First-principles data

[DFT (r2SCAN)] MgSc6Te2 (P-62m): average Bader volume of Sc = 17.2 Å^3, average Bader volume of Mg = 31.5 Å^3, average Bader volume of Te = 38.0 Å^3
[DFT (r2SCAN)] AgAlCdTe3 (Cm): lowest E_f (antisite pair) = 0.13 eV
[r²SCAN+rVV10] ordered W0.25Mo0.75Se2 (P-6m2), T/K = 300: heat-carrier mean free path (median) = 130 nm, median heat-carrier speed = 2.8 km s⁻¹, median lifetime of heat-carrying phonons = 38 ps
[DFT (r2SCAN)] Pt3Sn4 (R-3m): temperature coefficient of resistivity at 300 K = 0.34 % per K, ρ(77 K) = 2.9 μΩ cm, resistivity of a 8 nm nanowire along the most favorable of the three axes at 300 K = 24 μΩ cm, current-weighted electron mean free path at 300 K = 11 nm, transport relaxation time τtr (Drude model, 300 K) = 9.9 fs, electronic contribution to the thermal conductivity at 300 K (Wiedemann–Franz law) = 55 W/(m K)
[DFT (r2SCAN)] GeSiW (Fmm2), As-on-Si substitution (site 2 of 3), 1 out of 12: unit-cell edge length a = 4.630 Å, unit cell dimension b = 4.630 Å, c-axis lattice parameter = 24.07 Å, ⟨d⟩ from the doped site to its 10 NNs = 2.702 Å, volume change per atom = 0.677 %
[DFT (r2SCAN)] GeNiPtSi (Pmc21): bulk resistivity at room temperature = 17.4 μΩ cm
[DFT (r2SCAN)] ordered Al0.625Ga0.375P0.25Sb0.75 (Pm): V/N = 27.0 Å³ per atom
[r²SCAN+DMFT at 600 K with a fixed double counting] CoFe (P63/mmc), double counting: fixed, kelvin: 600: magnetic-ion contribution to the states at the poorer edge of the DMFT gap (0 if there is no gap or a wide band sets it) = 0.00 %
[r²SCAN+U] B4BiCr3O12 (R32): magnetic moment at the Cr site = 2.43 μB
[DFT (r2SCAN)] AgAl2Sc4Zn (R-3m): optical reflectivity R at 450 nm = 46 %, optical reflectivity R at 550 nm = 52 %, optical reflectivity R at 633 nm = 54 %, optical reflectivity R at 650 nm = 55 %
[DFT (r2SCAN)] GeLaNb (P4/nmm): Vzz(La) = -2.69 ×10²¹ V/m², La-site field-gradient asymmetry parameter = 0.00, La quadrupolar coupling constant CQ (absolute value) = 13.4 MHz, highest pure quadrupole resonance frequency of lanthanum = 2.87 MHz, Vzz(Nb) = 1.02 ×10²¹ V/m², Nb-site field-gradient asymmetry parameter = 0.00
[r²SCAN+rVV10] xenon (111)/Ba4Sb2O (001): interfacial work of separation = 0.165 J m-2, d_min (film–substrate) = 4.08 Å, interfacial dipole = -0.271 eV
[PBEsol on HSE06 bands + spin-orbit coupling] Sb2Se2Te (R3m), holes in the valence band (remark: The mobility isn't shown to be converged with the carriers' mesh of wavevectors; Its two meshes differ by a factor of 1.5 or more, so the mobility and what follows from it may be far off; The power factor isn't converged with the carriers' mesh of wavevectors): 300 K drift mobility = 450 cm² V⁻¹ s⁻¹, μw (300 K) = 120 cm² V⁻¹ s⁻¹, diffusivity at 300 K = 12 cm²/s, τm(300 K) = 58 fs, conductivity effective mass at 300 K = 0.23 m_0, m*_DOS (all valleys, 300 K) = 0.41 m_0
[DFT (r2SCAN)] Br2F3Pu2 (C2/m): NN Pu–F separation = 2.41 Å, NN Pu–Br separation = 3.06 Å
[r²SCANh] willemite (zinc orthosilicate): unit-cell edge length a = 13.915 Å, c-axis lattice parameter = 9.274 Å [expt.: a = 13.96, c = 9.35 Å (S1_3 type)]
[r²SCAN + spin-orbit coupling] CaCuBi (P63/mmc) (remark: The undoped crystal's own electrons and holes change the coefficient by 10 μV/K or more up to 10²⁰ per cm³ at 300 K, up to 10²⁰ at 600 K and up to 10²⁰ at 900 K, and the second set's often at heavier doping and lower temperature too. Those values, of which some even have their sign reversed, hang on the overlap, and on giving electrons and holes the same relaxation time. r2SCAN can close a real gap): intrinsic carrier concentration at 300 K = 9.7e+19 cm^-3, intrinsic carrier concentration at 600 K = 1.2e+20 cm^-3, intrinsic carrier concentration at 900 K = 1.6e+20 cm^-3